[r2SCAN] NaLuPdO3 (C2/m): energy above hull = 110 meV/atom, cohesive energy = 5.15 eV/atom, density = 7.63 g/cm³
[r2SCAN+rVV10] MnPt3Se8 (R-3m): layer ionisation energy = 5.80 eV, layer electron affinity = 4.91 eV, layer thickness between outermost nuclei = 2.71 Å, layer strain when freed = -0.2 %, layer spacing in the crystal = 5.83 Å, shortest contact between layers = 3.77 Å
[r2SCAN+rVV10] TaSe2 homobilayer (remark: this method failed a lab check: work of separation): work of separation = 0.358 J/m²
[r2SCAN+SOC] NbNiB2 (Pnma) (remark: The undoped crystal's own electrons and holes change the coefficient by 10 μV/K or more up to 10²¹ per cm³ at 300 K, up to 10²¹ at 600 K and up to 10²¹ at 900 K, and the second set's often at heavier doping and lower temperature too. Those values, of which some even have their sign reversed, hang on the overlap, and on giving electrons and holes the same relaxation time. r2SCAN can close a real gap): undoped Seebeck coefficient with scattering by density of states (900 K) = -4 μV/K